r2SCAN+rVV10 run on RbZnScTe3 (space group Cmcm) finished: heat of formation = -1.17 eV per atom
DFT-r2SCAN run on CdAg2GeS4 (space group Pmn2_1, no. 31) finished: electronic contribution to the dielectric constant = 6.30, lowest zone-centre optical mode frequency = 29 1/cm, frequency of the highest optical mode at the Γ point (LO–TO splitting included) = 402 1/cm
r2SCAN+rVV10 run on indium monoselenide, isolated sheet, double layer, interlayer rotation 180°, Se–Se eclipsed across the interface finished: interlayer binding energy E_b of the two sheets = 0.133 J/m2
DFT-PBE run on KReO3 (space group Pm-3m) finished: D_calc = 7.52 g cm⁻³, atomization energy per atom = 5.32 eV per atom, N(E_F) = 0.33 per eV per atom